Simulation summary

When C3H5N4NaO6 [P21/c] is calculated with r²SCAN+rVV10, the H 1s orbital occupancy per atom is 0.6 and the band center ε_1s − E_VBM of occupied H states is -7.36 eV. We ran DFT (r2SCAN) on Sc8P3Te3Se [R-3m] and found that its Te 5p orbital occupancy per atom is 4.7, its centre of gravity of the occupied Te 5p states with respect to the Fermi energy is -3.99 eV, its Se 4p orbital occupancy per atom is 4.7 and its centre of gravity of the occupied Se 4p states with respect to the Fermi energy is -4.95 eV. We ran DFT (r2SCAN) on Li2MnGeSe4 [Pmn21] and found that its Mn 3d orbital occupancy per atom is 5.3, its band center ε_3d − E_VBM of occupied Mn states is -2.44 eV, its Ge 4s orbital occupancy per atom is 1.3, its band center ε_4s − E_VBM of occupied Ge states is -9.31 eV, its Ge 4p orbital occupancy per atom is 2.2 and its Se 4p orbital occupancy per atom is 4.8. We ran r²SCAN+rVV10 on CsNaTe [P4/nmm] and found that its Cs 5p orbital occupancy per atom is 6.0, its band center ε_5p − E_VBM of occupied Cs states is -8.48 eV, its Te 5s orbital occupancy per atom is 1.8, its band center ε_5s − E_VBM of occupied Te states is -9.19 eV, its Te 5p orbital occupancy per atom is 5.3 and its band center ε_5p − E_VBM of occupied Te states is -0.65 eV. We ran DFT (r2SCAN) on Pt3Au [R-3m] and found that its Pt 5d orbital occupancy per atom is 9.0, its centre of gravity of the occupied Pt 5d states with respect to the Fermi energy is -3.17 eV, its Au 5d orbital occupancy per atom is 9.7 and its centre of gravity of the occupied Au 5d states with respect to the Fermi energy is -4.32 eV. When La2CdPtO6 [P21/c] is calculated with DFT (r2SCAN), the Pt 5d orbital occupancy per atom is 7.6, the band center ε_5d − E_VBM of occupied Pt states is -3.52 eV, the O 2p orbital occupancy per atom is 4.9 and the band center ε_2p − E_VBM of occupied O states is -2.88 eV. When CdGaF5·7H2O [P-1] is calculated with r²SCAN+rVV10, the Cd 4d orbital occupancy per atom is 10, the band center ε_4d − E_VBM of occupied Cd states is -5.05 eV, the Ga 4s orbital occupancy per atom is 0.4, the band center ε_4s − E_VBM of occupied Ga states is -6.01 eV, the Ga 4p orbital occupancy per atom is 0.6 and the band center ε_4p − E_VBM of occupied Ga states is -3.88 eV. We ran DFT (r2SCAN) on Sr2Al6O11 [Pnnm] and found that its Al 3p orbital occupancy per atom is 0.7, its band center ε_3p − E_VBM of occupied Al states is -3.41 eV, its O 2p orbital occupancy per atom is 5.2 and its band center ε_2p − E_VBM of occupied O states is -2.30 eV. When FeRuPtGa [F-43m] is calculated with DFT (r2SCAN), the Ga 4s orbital occupancy per atom is 1.2, the centre of gravity of the occupied Ga 4s states with respect to the Fermi energy is -8.19 eV, the Ga 4p orbital occupancy per atom is 2.4 and the centre of gravity of the occupied Ga 4p states with respect to the Fermi energy is -4.81 eV. We ran DFT (r2SCAN) on Sr2Pt3Ga4Sn [P-4m2] and found that its Sn 5s orbital occupancy per atom is 1.3, its centre of gravity of the occupied Sn 5s states with respect to the Fermi energy is -7.84 eV, its Sn 5p orbital occupancy per atom is 2.8 and its centre of gravity of the occupied Sn 5p states with respect to the Fermi energy is -3.73 eV. We ran DFT (r2SCAN) on BaZn3ScGaO7 [P63mc] and found that its Ga 4s orbital occupancy per atom is 0.5, its band center ε_4s − E_VBM of occupied Ga states is -5.88 eV, its Ga 4p orbital occupancy per atom is 0.8, its band center ε_4p − E_VBM of occupied Ga states is -3.94 eV, its O 2p orbital occupancy per atom is 5.2 and its band center ε_2p − E_VBM of occupied O states is -2.48 eV. We ran DFT (r2SCAN) on Ba2MgB6O12 [R-3] and found that its Ba 5p orbital occupancy per atom is 5.9, its band center ε_5p − E_VBM of occupied Ba states is -10.06 eV, its B 2p orbital occupancy per atom is 1.1, its band center ε_2p − E_VBM of occupied B states is -4.84 eV, its O 2p orbital occupancy per atom is 5.0 and its band center ε_2p − E_VBM of occupied O states is -2.75 eV. We ran DFT (r2SCAN) on Rb2IF5 [P-1] and found that its Rb 4p orbital occupancy per atom is 6.0, its band center ε_4p − E_VBM of occupied Rb states is -8.20 eV, its I 5p orbital occupancy per atom is 3.0, its band center ε_5p − E_VBM of occupied I states is -3.22 eV, its F 2p orbital occupancy per atom is 5.6 and its band center ε_2p − E_VBM of occupied F states is -2.98 eV. We ran DFT (r2SCAN) on W4Cr9 [R-3m] and found that its W 5d orbital occupancy per atom is 4.9, its centre of gravity of the occupied W 5d states with respect to the Fermi energy is -2.71 eV, its Cr 3d orbital occupancy per atom is 5.1 and its centre of gravity of the occupied Cr 3d states with respect to the Fermi energy is -2.23 eV. When Mg6Ag3Ga [P21/m] is calculated with DFT (r2SCAN), the Ag 4d orbital occupancy per atom is 9.9, the centre of gravity of the occupied Ag 4d states with respect to the Fermi energy is -5.47 eV, the Ga 4s orbital occupancy per atom is 1.7, the centre of gravity of the occupied Ga 4s states with respect to the Fermi energy is -6.16 eV, the Ga 4p orbital occupancy per atom is 3.5 and the centre of gravity of the occupied Ga 4p states with respect to the Fermi energy is -2.65 eV. We ran r²SCAN+rVV10 on C12H7CuN6O2 [P21] and found that its Cu 3d orbital occupancy per atom is 9.6, its band center ε_3d − E_VBM of occupied Cu states is -0.74 eV, its C 2p orbital occupancy per atom is 2.5, its band center ε_2p − E_VBM of occupied C states is -6.13 eV, its O 2p orbital occupancy per atom is 4.6 and its band center ε_2p − E_VBM of occupied O states is -4.33 eV.